At the r²SCAN level, a NiCu2Zn5(101) slab (No. 139) (Zn-terminated, with Cu, Zn and Ni beneath) shows a work function φ of 4.28 eV.